According to HSE06 hybrid DFT, Ir3CoSb4Te4 (space group R3, #146) has a computed smallest direct gap of 1.394 eV.

At the r²SCAN+rVV10 with HSE06 band edges level, the P4/nmm BiOCl (001)/Cmm2 V2MoO8 (100) interface shows a valence offset (film less substrate) of -1.04 eV and a conduction offset (film less substrate) of 0.377 eV.

At the r2SCAN meta-GGA level, Mn2NiZn9 (space group P-1) shows a field gradient Vzz (Mn) of -2.42 ×10²¹ V/m², a field gradient's asymmetry (Mn) of 0.66, a quadrupole coupling size (Mn) of 19.3 MHz, a highest NQR line (Mn) of 5.41 MHz, a field gradient Vzz (Ni) of -1.48 ×10²¹ V/m² and a field gradient's asymmetry (Ni) of 0.46.

At the Boltzmann equation in r²SCAN+rVV10 level, ScCu3Se3 (space group R-3, #148) (temperature: 300) shows a mean width of the phonons, as a share of their frequency, at 300 K by the Boltzmann equation in r2SCAN of 10.29 %.